Calculated properties

formula, symmetry, system, functional, remark, result
PdF₄(100) on top of SnO₂(101), -, -, r2SCAN+rVV10, -, shortest nearest-neighbor distance across the interface 1.90 Å
KBiSe₂, R3m, "neutral point defect V(Bi), 28 atoms per supercell", r²SCAN, -, average outward movement of the atoms coordinating the defect site 0.147 Å; maximum host-atom displacement Δr_max 0.447 Å
AgPtO₂, P2/m, "point defect V(O), Wyckoff position 2m (0.27, 0, 0.37)", HSE, -, trap level Et − Ev (0/-) 0.83 eV; trap depth Ec − Et (0/-) 0.83 eV; trap level Et − Ev (-/2-) 1.55 eV; trap depth Ec − Et (-/2-) 0.11 eV
CaMg₄Au, Pmma, "(100) slab, Mg-terminated, with Mg and CaMgAu beneath and, on the other side, Mg-terminated, with CaMgAu beneath", r²SCAN, -, averaged surface energy E_surf 0.86 J/m²; tensile surface stress averaged over both faces and all in-plane directions 0.4 N/m
Mg₂CuAl, P6₃/mmc, "(0001) slab, 12.6 Å thin film", r²SCAN, -, nearest-neighbor distance averaged over all atoms 2.653 Å; film thickness (nucleus to nucleus) 11.16 Å; smallest interatomic separation 2.516 Å
Li₃SbS₃, R3̄, "+2% (0001) biaxial strain, out-of-plane dimension fixed", DFT-LDA, doubtful, conduction-band effective mass 0.89 mₑ
Pt(110) on top of CaGa₄O₇(110), -, -, r2SCAN+rVV10, -, shortest nearest-neighbor distance across the interface 2.04 Å; interfacial dipole energy 0.766 eV
SrZn₂Ge₂, I4/mmm, "(101) slab, terminated by half a layer of Sr, with Zn beneath", r²SCAN, -, mean in-plane tensile surface stress 0.9 N/m
AgSbSCl2, Cmcm, -, r2SCAN+rVV10, -, main component Vzz of the EFG tensor at S -10.6 ×10²¹ V/m²; (Vxx − Vyy)/Vzz at the S site 0.35; S NQCC (absolute value) 17.8 MHz; highest S NQR frequency 9.06 MHz; main component Vzz of the EFG tensor at Cl 8.51 ×10²¹ V/m²; (Vxx − Vyy)/Vzz at the Cl site 0.49
F-43m BP(111)B on Fm-3m UN2(111), -, -, r2SCAN+rVV10, -, interfacial work of separation 1.78 J/m²; shortest nearest-neighbor distance across the interface 1.66 Å; interfacial dipole energy 0.65 eV
TaVTi4Ga2, I4/mmm, -, GGA-PBEsol, -, lowest zone-centre optic mode frequency (negative when imaginary) 78.78 cm^-1
Tb₅As₄S, I4/m, -, r²SCAN, -, average volume per atom 24.1 Å³/atom